PuI3 (Cmcm) / r2SCAN+rVV10 / density: 6.93 g/cm³ [observed: density 6.9 g/cm³ (orthorhombic, PuBr3 type)]
SrAgMgF₆ (#102) / r2SCAN meta-GGA / mean field temperature: 14 K / Curie Weiss temperature: -13 K / magnon bandwidth: 7.5 meV / fastest magnon speed: 6.0 km/s
CaAu6Zn4 (P-6m2) / r2SCAN meta-GGA / states at the Fermi level: 0.35 per eV per atom
KEuP3O9 (P-6c2) / r2SCAN meta-GGA / shear modulus: 11.9 GPa / Young's modulus: 32.6 GPa / Poisson ratio: 0.37 / density: 3.19 g/cm³ / hydrostatic bulk modulus: 40.4 GPa / universal anisotropy index: 0.56
Al₂Se₂Te (#109) / HSE06 hybrid DFT / volume: 28.9 Å³ per atom
LaNiPd (#71) / r2SCAN meta-GGA / energy of formation: -0.52 eV per atom
RbIF₄ (#15) / r2SCAN meta-GGA / mean electron mass: 2.50 electron masses
KTl₂CrCl₆ (#14) / r2SCAN+U+rVV10 / Curie Weiss temperature: 0.78 K
Tl₄NpO₅ (#87) / r2SCAN meta-GGA / energy above hull: 0.0 meV/atom / cohesive energy: 4.41 eV/atom / density: 9.70 g/cm³ / formation energy with spin-orbit coupling: -1.690 eV/atom
Zr₂MoO₄(PO₄)₂ (#60) / HSE06 hybrid DFT / calculated band gap: 4.72 eV
KUVCl₆ (#163) / HSE06 hybrid DFT / sizes of the largest moments within atomic spheres (U): 2.72 μB / sizes of the largest moments within atomic spheres (V): 2.51 μB
2H-WSe2 (P63/mmc), Se 3d5/2 core level / HSE06 hybrid DFT / binding energy from the valence band top: 53.52 eV
Mg₅Se₄S (#71), (010) face / r2SCAN meta-GGA / surface energy: 0.40 J/m²
ZnGaAlTe₂Se₂ (#1) / HSE06 hybrid DFT / electronic permittivity: 6.96 / refractive index: 2.64 / birefringence: 0.079 / reflectance below the gap: 0.203 / electronic polarisability: 30.0 Å³ per formula unit
NaSb₃F₁₀ (#173) / r2SCAN meta-GGA / gap slope with pressure: -64.8 meV/GPa / calculated gap slope with log volume: 1.27 eV / calculated least direct gap slope with log volume: 1.24 eV / hydrostatic bulk modulus: 19.6 GPa
Pd₅Pt₆Bi (#71) / r2SCAN meta-GGA / absorption of a small sphere in water (400 to 700 nm): 14 μm²/μm³ / absorption of a small sphere in water (700 to 1350 nm): 3.0 μm²/μm³